Calculated properties

We ran r²SCAN+rVV10 on Cs2BaSnO4 (cesium barium tin oxide) (I-4, no. 82) and found that its calculated electronic band gap is 3.21 eV.
We ran r²SCAN on Y2NiGe6 (Amm2) and found that its resistivity × MFP, worst axis is 61.5 ×10⁻¹⁶ Ω m².
When neutral Va_{Al} (site 2 of 2) in ordered In0.5Ga0.25Al0.25Sb (Pm, no. 6) (32-atom simulation cell) is calculated with SOGGA11, the calculated highest occupied to lowest unoccupied eigenvalue gap is 0.000 eV.
We ran r²SCAN+rVV10 on C17H18O4 (Cc, no. 9) and found that its energy above the ground-state hull is 226 meV atom⁻¹, its atomization energy per atom is 4.92 eV atom⁻¹ and its D_calc is 1.33 g/cc.
When intermetallic La2MgZn6 (P-3m1, no. 164) is calculated with r²SCAN, the free-carrier plasma frequency is 4.47 eV, the vF,rms is 4.87 ×10⁵ m/s, the bulk resistivity × electron mean free path is 13.2 ×10⁻¹⁶ Ω m², the lowest plasma frequency ωp is 4.43 eV, the maximum Drude plasma frequency is 4.53 eV and the resistivity × MFP along the best axis is 12.3 ×10⁻¹⁶ Ω m².
We ran rVV10 on ordered In1.5Al0.5S3 (Cm, no. 8) (under 6 GPa) (remark: doubtful: two programs disagree under rVV10) and found that its calculated smallest direct gap is 0.560 eV.
We ran WC on YCuSn (P63mc) (on the lattice of ZrCuSn) and found that its calculated electronic band gap is 0.00 eV.
We ran r²SCAN on intermetallic Ag2Au3Ga (C2/c, no. 15) and found that its electronic density of states at the Fermi level N(EF) is 0.28 per eV per atom.
We ran r²SCAN on PdAgSn (P4/nmm) and found that its interband part of Im ε(ω) at a photon energy of 3 eV is 9.6 and its interband part of Im ε(ω) at a photon energy of 5 eV is 6.6.
When intermetallic RhPt8Al2 (C2/m, no. 12) is calculated with r²SCAN, the cell length a is 13.96 angstrom, the lattice constant b is 3.925 angstrom, the lattice parameter c is 6.236 angstrom, the D_calc is 17.50 g/cc, the average nearest-neighbor distance is 2.618 angstrom and the interaxial angle β in the conventional cell is 107.5 °.
We ran r²SCAN+rVV10 on SrPb2Br6 (strontium lead bromide) (R-3m, no. 166) and found that its calculated electronic band gap is 2.84 eV.
We ran r²SCAN on intermetallic Zr3Pt2AuZn3 (P-62m, no. 189) and found that its free-carrier plasma frequency is 3.47 eV, its vF,rms is 3.67 ×10⁵ m/s, its bulk resistivity × electron mean free path is 17.6 ×10⁻¹⁶ Ω m², its lowest plasma frequency ωp is 2.20 eV, its maximum Drude plasma frequency is 5.15 eV and its resistivity × MFP along the best axis is 9.11 ×10⁻¹⁶ Ω m².
When Ir_{In} in zinc-blende InAs (F-43m, no. 216) (in the growth limit that most favours this defect) is calculated with r²SCAN+rVV10 with HSE06 band edges, the formation energy ΔEf with the Fermi level at the center of the bandgap is 2.41 eV.
When Cs3Ca2MgCl9 (cesium calcium magnesium chloride) (P-3m1, no. 164) (absolute temperature 300 K) is calculated with r²SCAN+rVV10, the median phonon mean free path for heat conduction is 2.6 nm, the median vg of heat-carrying phonons is 2.0 km/s and the median relaxation time of heat-carrying phonons is 1.3 ps.
We ran HSE06 on Cs3YSc2Se6 (cesium yttrium scandium selenide) (C2/m, no. 12) and found that its calculated electronic band gap is 2.32 eV.
When the (1 0 0) surface of Au2Cu8Si (gold copper silicide) (C2/m, no. 12) (12.7 Å thin film) is calculated with HISS, the calculated electronic band gap is 0.00 eV.
We ran r²SCAN on the (0001) surface of Rh3Ge2 (rhodium germanide) (P-3m1, no. 164) and found that its work function is 4.69 eV.
When ZrTiSn2S8 (C2/m) is calculated with PET-OMAD-S (machine-learned potential), the arithmetic mean of the Voigt and Reuss shear moduli is 25.00 GPa, the Young's modulus (Voigt–Reuss–Hill average) is 61.73 GPa, the Poisson's ratio νH in the Hill approximation is 0.234, the longitudinal wave velocity of the polycrystalline aggregate is 4.253 km/s, the transverse sound velocity vt of the polycrystalline aggregate is 2.505 km/s and the θD from elastic constants is 295.0 K.
We ran r²SCAN on La2CuS4 (lanthanum copper sulfide) (P2_1/m, no. 11) and found that its small-sphere absorption in water over the 400–700 nm range is 7.5 μm²/μm³ and its small-sphere absorption in water over the 700–1350 nm range is 9.2 μm²/μm³.
When NaI(100)/Ca2AsI(10-14) is calculated with r²SCAN+rVV10, the work of separation is 0.614 J m-2, the shortest interatomic distance across the interface is 2.91 angstrom and the interfacial dipole energy is -0.276 eV.
We ran PBEsol+DMFT on Ni_{Co} (3-fold site) in intermetallic CoAg (P-3m1, no. 164) (dopant: Ni, 25%) and found that its largest persistent d-electron local moment in the paramagnet is 1.579 μB and its max. d-shell μ_inst is 1.851 μB.
When Li2NiPt6Ga3 (I4/mmm) is calculated with PBEsol, the shear modulus is 70 GPa and the E is 187 GPa.
We ran r²SCAN on K6MgO4 (potassium magnesium oxide) (P6_3mc, no. 186) and found that its powder SHG coefficient is 1.01 pm/V, its maximum SHG coefficient d for parallel pump and harmonic polarizations is 2.29 pm/V and its nonlinear optical Miller delta δM is 0.141 pm/V.
When Nb(110)/In2O3(110) is calculated with r²SCAN+rVV10 (remark: this method failed a lab check: work of separation), the work of separation is 3.63 J m-2.